DFT results

Formula  Symmetry  Method  Volume of the conventional unit cell [Å³]  Number of atoms in the cell  Volume per atom [Å³]
ZnKRbSi  Amm2, no. 38  PBEsol  502.6  16  31.41